First-principles data

[r2SCAN] Sc3Pd2In3 [P-62m, no. 189]: ωp = 3.86 eV, root-mean-square Fermi velocity = 4.43 ×10⁵ m/s, ρλ = 15.9 ×10⁻¹⁶ Ω m², lowest Drude plasma frequency = 2.94 eV, ħω_p (max) = 5.24 eV, resistivity scaling figure of merit ρλ for the best axis = 9.20 ×10⁻¹⁶ Ω m²
[r2SCAN] KCu3Sn2O6 [C2/m, no. 12]: bulk elastic modulus = 119 GPa
[r2SCAN+rVV10] Rb2Li2PaTe4 [C2/m, no. 12]: me*[010] = 2.7 m_0, electron effective mass me* at 4° from c = 27 m_0
[r2SCAN] Cr3SnN [P-4m2]: √⟨u_c²⟩ of Cr at 298 K = 0.083 Å, root mean square atomic displacement (Cr, ⊥ c, 298 K) = 0.088 Å, √⟨u_c²⟩ of Sn at 298 K = 0.085 Å, root mean square atomic displacement (Sn, ⊥ c, 298 K) = 0.080 Å, √⟨u_c²⟩ of N at 298 K = 0.070 Å, root mean square atomic displacement (N, ⊥ c, 298 K) = 0.076 Å
[r2SCAN+rVV10] IrMnTe4 [P2/m]: ΔEf = -0.34 eV per atom
[r2SCAN+U] alpha-molybdenum(VI) oxide: shear modulus = 39 GPa, modulus of elasticity in tension = 90 GPa
[r2SCAN] ordered Ca2In0.5Al0.5 [C2/c, no. 15]: reflectance at 450 nm = 53 %, reflectance at 550 nm = 66 %, reflectance at 633 nm = 68 %, reflectance at 650 nm = 68 %
[r2SCAN] MoGa5 [P6322, no. 182]: electronic DOS at the Fermi energy = 0.14 per eV per atom